Calculated properties

| Formula | Space group | Theory | Remark | Result |
|---|---|---|---|---|
| monoclinic Fe2Y4In3 | P2/m | DFT (r2SCAN) | - | cell volume 213.5 Å³; number of formula units Z 1 |
| monoclinic BiLiO2 | C2/c | r2SCAN+rVV10 | - | cell volume V 235.0 Å³; number of formula units Z 4; volume per atom 14.69 Å³ |
| orthorhombic In5Sc | Cmmm | DFT (r2SCAN) | - | unit cell volume (12 atoms) 287.4 Å³ |
| orthorhombic GaAlSbAs | Pmm2 | PBEsol+D3(BJ) | - | cell volume V 100.3 Å³; number of formula units Z 1 |
| tetragonal InNi2Er2 | P4/mbm | DFT (r2SCAN) | - | cell volume V 190.7 Å³; number of atoms in the cell 10 |
| cubic YLiRb2F6 | Fm-3m | DFT (r2SCAN) | - | unit cell volume (Z = 4) 615.7 Å³ |
| LiBaBr3 | Pnma | DFT (r2SCAN) | - | unit cell volume 579.4 Å³; number of atoms in the cell 20; volume per atom 28.97 Å³ |
| tetragonal Pd12Mn3Ta | P4/mmm | DFT-PBEsol | - | unit cell volume 231.8 Å³; number of atoms in the cell 16; volume per atom 14.49 Å³ |
| tetragonal AlNi2Ti3 | P4/mmm | PET-OMat-S (machine-learned potential) | - | conventional cell volume 86.88 Å³; number of atoms in the cell 6 |
| monoclinic AlCu3 | C2/m | DFT (r2SCAN) | - | unit-cell volume (Z = 6) 289.2 Å³ |
| rhombohedral Al2Ga3N3Sb2 | R3m | hybrid DFT (HSE06) | - | cell volume V (hexagonal axes) 505.3 Å³; number of formula units Z 3 |
| trigonal Nb2SSeTe2 | P3m1 | rev-vdW-DF2 | - | volume of the unit cell 140.3 Å³; number of formula units Z 1 |
| monoclinic Ti4Zr3N7 | C2/m | DFT-PBEsol | - | unit cell volume (28 atoms) 292.4 Å³ |
| tetragonal AlIn2P3 | I-4m2 | PET-OMat-S (machine-learned potential) | - | unit-cell volume 292.5 Å³; number of formula units Z 2; volume per atom 24.37 Å³ |
| orthorhombic Sn8AuPd | C222 | DFT-PBEsol | - | cell volume (20 atoms) 482.4 Å³; volume per atom 24.12 Å³ |
| rhombohedral K3B6O10Br | R3m | PBE+D3 | - | volume of the unit cell (hexagonal axes, Z = 3) 792.6 Å³ |
| HgTe | F-43m | PBEsol+D3(BJ) | - | volume of the conventional unit cell (8 atoms) 266.3 Å³ |
| Sc3Cu2Sn3 | P-62m | PET-OMat-S (machine-learned potential) | - | cell volume 162.1 Å³; number of atoms in the cell 8 |
| Ag | Fm-3m | DFT (r2SCAN) | - | conventional cell volume (4 atoms) 69.20 Å³ |
| FeVF8 | P21 | r2SCAN+rVV10 | - | volume of the unit cell (20 atoms) 266.8 Å³; volume per atom 13.34 Å³ |
| orthorhombic Ga5ZnLa3Sr | Amm2 | DFT (r2SCAN) | - | conventional cell volume (20 atoms) 523.2 Å³; volume per atom 26.16 Å³ |
| monoclinic SnLi4O4 | C2/m | DFT (r2SCAN) | - | conventional cell volume (18 atoms) 187.0 Å³ |
| cubic Cu3Cr | Pm-3m | DFT (r2SCAN) | not the ground state | unit cell volume 50.16 Å³; number of formula units Z 1 |
| trigonal MgY6Si2S14 | P3 | DFT (r2SCAN) | - | conventional cell volume (Z = 1) 478.9 Å³ |
| RhPt2Zn | P4/mmm | PET-MAD-S 1.6 (machine-learned potential) | - | cell volume V 57.60 Å³; number of atoms in the cell 4 |
| LaFeMnSi2 | F222 | DFT-PBEsol | - | cell volume 323.5 Å³; number of formula units Z 4 |
| triclinic CoCu11La12O36 | P-1 | r2SCAN+U | - | unit-cell volume 690.6 Å³; number of formula units Z 1; volume per atom 11.51 Å³ |
| Ge2SbGaTe5 | P3m1 | vdW-DF-C09 | - | cell volume 255.4 Å³; number of formula units Z 1 |
| orthorhombic RhSr2CdO5 | Immm | DFT (r2SCAN) | - | unit cell volume (18 atoms) 255.7 Å³; volume per atom 14.21 Å³ |
| Na2Fe2Cl9 | P-1 | r2SCAN+rVV10 | - | unit cell volume (13 atoms) 345.3 Å³; volume per atom 26.56 Å³ |
| tetragonal Al8In2N8SbAs | P-4 | DFT (r2SCAN) | - | conventional cell volume (20 atoms) 272.9 Å³ |
| triclinic ZnCd7NHTe8 | P1 | r2SCAN+rVV10 | - | unit cell volume 551.3 Å³; number of formula units Z 1 |